Task: estimate the HSE06 result for the (001) surface of CaZrSi2O7 (space group C2) (ending in half a plane of O over Si, from the bulk band edges).
Answer: CBM depth below vacuum 4.74 eV

Task: estimate the HSE06 result for the (100) surface of La3SiN4F (space group Pnma) (ending in NF over 2 La, from the bulk band edges).
Answer: CBM depth below vacuum 1.46 eV